compound  space group  theory  result
RbFeO2  I-4  r2SCAN+U  volume of the unit cell (Z = 10) 659.2 Å³
SrRh6As4  I4mm  DFT (r2SCAN)  cell volume V 378.6 Å³; number of atoms in the cell 22; volume per atom 17.21 Å³